Crystal & Symmetry & System & Theory & Result \\
\hline
V2MoFe & P4/mmm & - & DFT (r2SCAN) & V atomic magnetic moment μ(V) -0.95 Bohr magnetons; Mo atomic magnetic moment μ(Mo) 0.47 Bohr magnetons; Fe atomic magnetic moment μ(Fe) 2.44 Bohr magnetons \\
MnC2O4·2H2O & C2/c & (100) surface, ending in H over O & r²SCAN+U+rVV10 & mean in-plane tensile surface stress 0.1 N/m \\
CoNi8 & I4/mmm & - & DFT (r2SCAN) & ħω_p (intraband, unscreened) 6.71 eV; minimum unscreened plasma energy over polarizations 6.66 eV; quasi-static Q$_{LSPR}$ (−ε$_1$/ε$_2$) at 633 nm 0.58; solar-weighted absorptance of an optically thick sample 26 %; daylight transmittance of a 10 nm film 17 %; ⟨ε$_2$^inter⟩ (800–2500 nm) 40 \\
LaFe2B6 & Immm & - & DFT (r2SCAN) & magnetization M 0.00 μB/atom \\
FeCoAl$_2$ & Pmma, No. 51 & - & DFT (r2SCAN) & Fe 3d electron count per atom (filled states) 7.0; E$_F$-referenced center of mass of the occupied Fe 3d partial DOS -2.23 eV; Co 3d electron count per atom (filled states) 8.1; E$_F$-referenced center of mass of the occupied Co 3d partial DOS -1.98 eV; Al 3p electron count per atom (filled states) 2.4; E$_F$-referenced center of mass of the occupied Al 3p partial DOS -4.27 eV \\
Ca$_4$Ru$_6$O$_{19}$ & I23, No. 197 & - & DFT (r2SCAN) & formation energy per atom -1.72 eV/atom \\
HfTi$_4$Se$_{10}$ & P$\bar{3}$m1, No. 164 & - & r²SCAN+rVV10 & B/G 1.45; longitudinal wave velocity 3.51 km/s; sound velocity v$_T$ (shear mode) 2.11 km/s; v$_m$ 2.33 km/s; Debye temperature T$_D$ 245 K; minimum phonon thermal conductivity 0.54 W m-1 K-1 \\
Sc$_2$Co$_3$Si & P6$_3$/mmc, No. 194 & - & r²SCAN with spin–orbit coupling & μ$_{orb}$ of Co (spins ∥ c) 0.059 Bohr magnetons; orbital moment of Sc for a-axis magnetisation -0.002 Bohr magnetons; orbital moment of Co for a-axis magnetisation 0.060 Bohr magnetons \\
Zn$_8$S$_4$Se$_3$Te & P3m1, No. 156 & neutral S vacancy (site 3 of 4), 48-atom cell, from the pure elements & PET-OMAD-S+D3(BJ) (machine-learned potential) & formation enthalpy 4.04 eV \\
K$_3$TiF$_6$ & P$\bar{1}$, No. 2 & - & r²SCAN+U & magnetization M 0.10 μB/atom \\
Ca$_4$Sb$_2$S & I$\bar{4}$2d, No. 122 & - & hybrid DFT (HSE06) & calculated smallest direct band-gap energy E$_g$,dir 1.76 eV; calculated fundamental gap including spin–orbit effects 1.59 eV \\
Sr$_2$NiCu$_3$Si$_2$ & P3m1, No. 156 & - & DFT (r2SCAN) & CIELAB lightness 77; CIELAB a* -1; yellowness (b*) 9; chroma C* 9 \\
La3BiTe2 & Cmmm & - & DFT (r2SCAN) & bulk modulus B 56 GPa \\
Y$_6$RuBr$_{10}$ & P$\bar{1}$, No. 2 & - & r²SCAN+rVV10 & E$_{hull}$ 4 meV/atom; cohesive energy (E$_{coh}$) 4.59 eV/atom; calculated density 4.56 g/cm³ \\
Ti$_3$CrGaGe$_3$ & P$\bar{3}$1m, No. 162 & - & DFT (r2SCAN) & magnetization M 0.00 μB/atom \\
NaCl-type SrSe & - & - & r²SCAN+rVV10 & modulus of rigidity (G) 31 GPa; elastic modulus 76 GPa \\